{"compound": "Mg2Ti2KrF14", "space_group": "P-1", "method": "r²SCAN", "unit-cell volume (Z = 1) [Å³]": 284.6, "volume per atom [Å³]": 14.98}
{"compound": "AlBN2", "space_group": "Cm", "method": "MACE-MPA-0 (machine-learned potential)", "unit-cell volume [Å³]": 74.01, "number of atoms in the cell": 8, "volume per atom [Å³]": 9.251}
{"compound": "defect chalcopyrite CdGa2Te4", "space_group": "I-4", "method": "PET-OMAD-S (machine-learned potential)", "unit-cell volume [Å³]": 438.5, "number of atoms in the cell": 14, "volume per atom [Å³]": 31.32}
{"compound": "SrCrF5", "space_group": "P212121", "method": "r²SCAN+U", "unit-cell volume [Å³]": 370.7, "number of atoms in the cell": 28}